V2WO8 (space group P1)
functional: GGA-PBEsol
optical absorption threshold at 10 per micron: 2.941 eV
reflectivity at 589 nm: 24.07 %
index of refraction n for 589 nm light: 2.926
k at 589 nm: 0.010
index of refraction n for 193 nm light: 1.615
k at 193 nm: 1.499

InGa6P4Sb3 (space group Cm)
functional: r2SCANh
optical absorption threshold at 10 per micron: 2.350 eV
reflectivity at 589 nm: 34.60 %
index of refraction n for 589 nm light: 3.836
k at 589 nm: 0.277
index of refraction n for 193 nm light: 1.425
k at 193 nm: 2.867

monoclinic NiN4H6O4 (space group C2/m)
functional: r2SCAN meta-GGA
optical absorption threshold at 10 per micron: 2.947 eV
reflectivity at 589 nm: 12.38 %
index of refraction n for 589 nm light: 2.085
k at 589 nm: 0.021
index of refraction n for 193 nm light: 0.763
k at 193 nm: 1.040

monoclinic TiZrO4 (space group C2/m), +1.5% uniaxial strain along [001]
functional: r2SCAN meta-GGA
optical absorption threshold at 10 per micron: 3.859 eV
reflectivity at 589 nm: 15.38 %
index of refraction n for 589 nm light: 2.290
k at 589 nm: 0.000
index of refraction n for 193 nm light: 2.303
k at 193 nm: 1.129
expt.: TiZrO4 (Pbcn): refractive index 2.2 (film, at 500 nm)

tetragonal BaAgPSe4 (space group I-4), on the lattice of BaAgPS4
functional: GGA-PBEsol
remark: doubtful: it relaxed to a cell whose proportions differ from the given one's by over 8%
optical absorption threshold at 10 per micron: 1.623 eV
reflectivity at 589 nm: 25.54 %
index of refraction n for 589 nm light: 2.736
k at 589 nm: 0.860
index of refraction n for 193 nm light: 2.031
k at 193 nm: 1.438

Mg3ZnSe2S2 (space group Cmm2), 1 + 1 superlattice
functional: r2SCAN meta-GGA
optical absorption threshold at 10 per micron: 4.154 eV
reflectivity at 589 nm: 14.92 %
index of refraction n for 589 nm light: 2.259
k at 589 nm: 0.000
index of refraction n for 193 nm light: 2.555
k at 193 nm: 1.547

SrAl2O4 (space group P21)
functional: HSE06 hybrid DFT
optical absorption threshold at 10 per micron: 7.313 eV
reflectivity at 589 nm: 5.648 %
index of refraction n for 589 nm light: 1.623
k at 589 nm: 0.000
index of refraction n for 193 nm light: 1.856
k at 193 nm: 0.009
expt.: refractive index 1.663 (at 589 nm, greatest principal value)

monoclinic Al3GaNPAs2 (space group Cm)
functional: PBEsol0
optical absorption threshold at 10 per micron: 3.515 eV
reflectivity at 589 nm: 24.53 %
index of refraction n for 589 nm light: 2.962
k at 589 nm: 0.044
index of refraction n for 193 nm light: 2.873
k at 193 nm: 2.609

chalcopyrite MgSiAs2 (space group I-42d)
functional: SCAN
optical absorption threshold at 10 per micron: 2.620 eV
reflectivity at 589 nm: 31.27 %
index of refraction n for 589 nm light: 3.537
k at 589 nm: 0.010
index of refraction n for 193 nm light: 1.612
k at 193 nm: 2.449

tetragonal Fr2NaLiSe2 (space group P-4m2), +3% uniaxial strain along [100]
functional: HSE06 hybrid DFT
optical absorption threshold at 10 per micron: 3.861 eV
reflectivity at 589 nm: 13.06 %
index of refraction n for 589 nm light: 2.132
k at 589 nm: 0.000
index of refraction n for 193 nm light: 1.689
k at 193 nm: 1.492

beta-AgBiSe2, at 3 GPa
functional: MN12-L
optical absorption threshold at 10 per micron: 1.619 eV
reflectivity at 589 nm: 56.60 %
index of refraction n for 589 nm light: 6.430
k at 589 nm: 2.013
index of refraction n for 193 nm light: 1.103
k at 193 nm: 1.560

monoclinic BaSb3 (space group P2_1/c)
functional: r2SCAN meta-GGA
optical absorption threshold at 10 per micron: 1.152 eV
reflectivity at 589 nm: 46.96 %
index of refraction n for 589 nm light: 3.816
k at 589 nm: 2.363
index of refraction n for 193 nm light: 0.916
k at 193 nm: 1.893

orthorhombic Al3GaGe2O10 (space group Pnn2)
functional: HSE06 hybrid DFT
optical absorption threshold at 10 per micron: 6.864 eV
reflectivity at 589 nm: 6.215 %
index of refraction n for 589 nm light: 1.664
k at 589 nm: 0.000
index of refraction n for 193 nm light: 1.926
k at 193 nm: 0.070

CuGaSe2 (space group P42/m)
functional: r2SCAN meta-GGA
optical absorption threshold at 10 per micron: 2.749 eV
reflectivity at 589 nm: 20.78 %
index of refraction n for 589 nm light: 2.675
k at 589 nm: 0.000
index of refraction n for 193 nm light: 2.271
k at 193 nm: 1.755
expt.: CuGaSe2 (I-42d): refractive index 2.74 (single crystal, at 2480 nm, at 0.5 eV)

trigonal Ca3In3Sn2VO14 (space group P321)
functional: mBJ
optical absorption threshold at 10 per micron: 3.085 eV
reflectivity at 589 nm: 10.41 %
index of refraction n for 589 nm light: 1.953
index of refraction n for 193 nm light: 1.665
k at 193 nm: 0.677

rhombohedral Zn3Al2S5Se (space group R3), +3% biaxial strain in the (0001) plane, other dimensions held
functional: r2SCAN meta-GGA
optical absorption threshold at 10 per micron: 3.893 eV
reflectivity at 589 nm: 17.21 %
index of refraction n for 589 nm light: 2.418
k at 589 nm: 0.000
index of refraction n for 193 nm light: 2.369
k at 193 nm: 1.608

tetragonal LuAsO4 (space group I4_1/amd)
functional: HSE06 hybrid DFT
optical absorption threshold at 10 per micron: 7.148 eV
reflectivity at 589 nm: 7.949 %
index of refraction n for 589 nm light: 1.785
k at 589 nm: 0.000
index of refraction n for 193 nm light: 2.101
k at 193 nm: 0.070

monoclinic HfZrSn2S8 (space group P2/m), 1 + 1 superlattice
functional: r2SCAN+D3(BJ)
optical absorption threshold at 10 per micron: 2.005 eV
reflectivity at 589 nm: 30.87 %
index of refraction n for 589 nm light: 3.390
k at 589 nm: 0.585
index of refraction n for 193 nm light: 2.588
k at 193 nm: 2.116